Computed values

Formula  Symmetry  Functional  Remark  Result  observed
BMoNdO6  P21/c, #14  r²SCAN  -  high-frequency dielectric constant ε_∞ 3.85; lattice contribution to the static dielectric constant 9.23; RI 1.96; birefringence 0.046; sub-bandgap reflectance 0.105; α_el 13.1 Å³ per formula unit  -
SrBiO3  C2/m  r²SCAN  -  high-frequency dielectric constant ε_∞ 7.09; RI 2.66; birefringence 0.134; sub-bandgap reflectance 0.206; α_el 12.5 Å³ per formula unit; highest polar longitudinal optical phonon frequency 562 cm-1  -
GeMnNa2O4  Pc, #7  HSE06  -  high-frequency dielectric constant ε_∞ 2.75; RI 1.66; birefringence 0.025; sub-bandgap reflectance 0.061; α_el 9.74 Å³ per formula unit  -
CdCsO4P  P21, #4  r²SCAN  -  high-frequency dielectric constant ε_∞ 2.72; lattice contribution to the static dielectric constant 4.63; RI 1.65; birefringence 0.022; sub-bandgap reflectance 0.060; α_el 10.8 Å³ per formula unit  -
C8H16Ba2O14  P-1  HSE06  -  high-frequency dielectric constant ε_∞ 2.46; RI 1.57; birefringence 0.097; sub-bandgap reflectance 0.049; α_el 30.1 Å³ per formula unit  -
Tl2Fe(SO4)2·6H2O  P21/c  r²SCAN+U and HSE06  -  high-frequency dielectric constant ε_∞ 2.54; lattice contribution to the static dielectric constant 5.97; RI 1.59; birefringence 0.022; sub-bandgap reflectance 0.052; α_el 27.7 Å³ per formula unit  refractive index = 1.5929 (Tutton's salt, at 589 nm, least principal value), size of the birefringence = 0.0233 (monoclinic Tutton's salt, single crystal, at 589 nm)
Sb2Se3  P21/m, #11  r²SCAN and r²SCAN+rVV10  has imaginary modes  high-frequency dielectric constant ε_∞ 18.2; RI 4.26; birefringence 1.866; sub-bandgap reflectance 0.384; α_el 28.7 Å³ per formula unit; highest polar longitudinal optical phonon frequency 224 cm-1  Sb2Se3 (Sb2S3 type, Pnma): electronic permittivity = 15.1 (single crystal, along c, 300 K, infrared reflectivity); Sb2Se3 (amorphous): refractive index = 3.66 (at 800 nm, ellipsometry)
Gd5La3O12  I212121, #24  r²SCAN and HSE06  -  high-frequency dielectric constant ε_∞ 3.74; lattice contribution to the static dielectric constant 12.2; RI 1.93; birefringence 0.004; sub-bandgap reflectance 0.101; α_el 38.1 Å³ per formula unit  -
InS2Sc  R3m, #160  HSE06  -  high-frequency dielectric constant ε_∞ 9.15; RI 3.03; birefringence 0.109; sub-bandgap reflectance 0.253; α_el 15.9 Å³ per formula unit  -
YIrO4  P21/c  PBEsol+U  -  high-frequency dielectric constant ε_∞ 19.3; lattice contribution to the static dielectric constant 13.4; RI 4.39; birefringence 1.352; sub-bandgap reflectance 0.395; α_el 14.7 Å³ per formula unit  -
CaLu2S4  Pnma, #62  HSE06  -  high-frequency dielectric constant ε_∞ 5.39; RI 2.32; birefringence 0.103; sub-bandgap reflectance 0.158; α_el 22.4 Å³ per formula unit  -
Sb2Se2Te  R3m, #160  r²SCAN and r²SCAN+rVV10  -  high-frequency dielectric constant ε_∞ 25.9; lattice contribution to the static dielectric constant 102; RI 5.09; birefringence 1.440; sub-bandgap reflectance 0.451; α_el 30.9 Å³ per formula unit  -
Se4V2Zr  Cm, #8  r²SCAN and PBEsol+U  -  high-frequency dielectric constant ε_∞ 13.5; lattice contribution to the static dielectric constant 5.54; RI 3.68; birefringence 0.398; sub-bandgap reflectance 0.328; α_el 28.5 Å³ per formula unit  -
As2Ba  Pc, #7  r²SCAN and r²SCAN+rVV10  -  high-frequency dielectric constant ε_∞ 12.0; lattice contribution to the static dielectric constant 7.63; RI 3.47; birefringence 0.725; sub-bandgap reflectance 0.305; α_el 16.6 Å³ per formula unit  -
Ge5Mn4O20Ti3  P-1, #2  HSE06, on the structure from r²SCAN+U  -  high-frequency dielectric constant ε_∞ 3.98  -
IrSe2  Pnma, #62  r²SCAN  -  high-frequency dielectric constant ε_∞ 17.7; lattice contribution to the static dielectric constant 1.93; RI 4.21; birefringence 0.457; sub-bandgap reflectance 0.380; α_el 12.0 Å³ per formula unit  -
Bi4S3Se3  Pmc21, #26  HSE06  -  high-frequency dielectric constant ε_∞ 13.0; RI 3.60; birefringence 0.602; sub-bandgap reflectance 0.319; α_el 50.7 Å³ per formula unit  -
GaInSSe  P-3m1, #164  HSE06  -  high-frequency dielectric constant ε_∞ 6.32; RI 2.51; birefringence 0.261; sub-bandgap reflectance 0.186; α_el 15.6 Å³ per formula unit  -
F5GaMn  C2/c, #15  r²SCAN+U and HSE06  -  high-frequency dielectric constant ε_∞ 2.17; lattice contribution to the static dielectric constant 6.26; RI 1.47; birefringence 0.012; sub-bandgap reflectance 0.036; α_el 5.97 Å³ per formula unit  -
SrCaMn2O6  I-42m  HSE06  -  high-frequency dielectric constant ε_∞ 7.11; RI 2.67; birefringence 0.006; sub-bandgap reflectance 0.207; α_el 17.1 Å³ per formula unit  -
MgV2O4  I41/a  PBEsol+U  -  high-frequency dielectric constant ε_∞ 5.29; lattice contribution to the static dielectric constant 6.95; RI 2.30; birefringence 0.133; sub-bandgap reflectance 0.155; α_el 10.5 Å³ per formula unit  -
Ba4Ti3O10  Fmm2  r²SCAN  -  high-frequency dielectric constant ε_∞ 4.99; lattice contribution to the static dielectric constant 31.7; RI 2.23; birefringence 0.058; sub-bandgap reflectance 0.146; α_el 32.4 Å³ per formula unit  -
O4TaTi  Cmm2, #35  HSE06  -  high-frequency dielectric constant ε_∞ 5.26; RI 2.29; birefringence 0.226; sub-bandgap reflectance 0.154; α_el 9.60 Å³ per formula unit  -
AlGaNiO4  Imma, #74  HSE06  -  high-frequency dielectric constant ε_∞ 3.63; RI 1.90; birefringence 0.006; sub-bandgap reflectance 0.097; α_el 7.54 Å³ per formula unit  -